compound  symmetry  method  total magnetic moment [μB/formula unit]
Zr₅Si₆Se₄  P4/n  r2SCAN meta-GGA  0.00